Simulation summary

- ordered In1.5Ga0.5O3 [#146]: PET-OMat-S (machine-learned potential) unit cell volume (hexagonal axes, 30 atoms) 372.4 Å³
- Ni2 Sb1 Sn1 [#166]: LDA cell volume (hexagonal axes, Z = 3) 202.5 Å³
- tetragonal BaPbO3 [I4/mcm]: MACE-MPA-0 (machine-learned potential) unit cell volume 328.2 Å³, number of atoms in the cell 20
- Ag1 Li1 Y2 [#123]: PET-MAD-S 1.6 (machine-learned potential) unit cell volume (4 atoms) 98.22 Å³
- B1 N1 Ti2 [#63]: r2SCAN cell volume V (16 atoms) 161.4 Å³, volume per atom 10.09 Å³
- In2 Re7 Y3 [#166]: r2SCAN unit cell volume (hexagonal axes) 685.1 Å³, number of formula units Z 3
- Sr2CoO3 [Immm]: BEEF-vdW unit cell volume 179.6 Å³, number of atoms in the cell 12
- YV2Al4 [I4/mmm]: r2SCAN volume of the conventional unit cell (14 atoms) 233.9 Å³
- Cu2 In2 Sn1 [#15]: PBEsol unit cell volume (20 atoms) 393.4 Å³
- LiSc2NbO6 [R3]: SevenNet-0+D3(BJ) (machine-learned potential) cell volume (hexagonal axes, 30 atoms) 347.0 Å³
- Si3GeN4O2 [P1]: PBE unit cell volume (10 atoms) 126.5 Å³, volume per atom 12.65 Å³
- Bi1 I4 Tl1 [#65]: revPBE+D3(BJ) cell volume V 563.6 Å³, number of formula units Z 2
- Ag4 Ge2 S5 Te1 [#8]: vdW-DF2 unit cell volume 645.5 Å³, number of atoms in the cell 24, volume per atom 26.90 Å³
- Ca1 Gd2 In1 S1 [#123]: r2SCAN (remark: not the ground state) conventional cell volume (Z = 1) 145.0 Å³
- Ag3 Nb1 Te4 [#215]: r²SCAN+rVV10 cell volume V (8 atoms) 254.8 Å³
- Al2 Ga1 N3 [#119]: PBE unit cell volume (12 atoms) 132.5 Å³
- cubic zirconium molybdate [#198]: r2SCAN unit cell volume (Z = 4) 777.5 Å³, volume per atom 17.67 Å³
- BiPaPuO6 [C2/m]: HSE06 volume of the unit cell (36 atoms) 482.0 Å³, volume per atom 13.39 Å³
- La2 Mg1 [#139]: LDA cell volume V 180.2 Å³, number of atoms in the cell 6
- hcp Ru [P63/mmc]: PW91 unit cell volume (2 atoms) 27.50 Å³
- ScSbSe3 [Pnma]: r²SCAN+rVV10 cell volume 524.4 Å³, number of formula units Z 4, volume per atom 26.22 Å³
- MgCdCl4 [R-3m]: HSE06+D3 cell volume V (hexagonal axes, 18 atoms) 413.1 Å³
- Ag2 Ge1 K2 S4 [#70]: HSE06 unit cell volume (Z = 8) 1854 Å³
- BiCo2GaO5 [Pca21]: HSE06+D3 cell volume 459.4 Å³, number of formula units Z 4, volume per atom 12.76 Å³